Ga2Rh in I4/mcm
functional: HSE
remark: doubtful
energy of formation: -0.63 eV per atom